DFT results

Compound	Space group	Method	Result
chalcopyrite cadmium tin phosphide	-	PBEsol	unit cell volume 401.4 Å³; number of formula units Z 4; volume per atom 25.09 Å³
Cu2GaTe3	Cc	r2SCAN+rVV10	unit cell volume 624.5 Å³; number of formula units Z 4
YMnCo₄	Cmmm, no. 65	r2SCAN	unit cell volume 173.9 Å³; number of atoms in the cell 12
TaNbO₄	Cmmm, no. 65	LDA	unit cell volume (12 atoms) 137.4 Å³
SnGe	P6₃mc, no. 186	LDA	unit cell volume 112.9 Å³; number of formula units Z 2
In₃AlGa₂Sb₆	C2, no. 5	PET-OMAD-S (machine-learned potential)	unit cell volume (24 atoms) 758.0 Å³; volume per atom 31.58 Å³
Tl₂Cr₂O₇ (thallium dichromate)	I4₁/a, no. 88	r2SCAN+U	unit cell volume (44 atoms) 495.9 Å³
W2Co3Cu2Ni	C2	PBEsol	unit cell volume (Z = 2) 188.8 Å³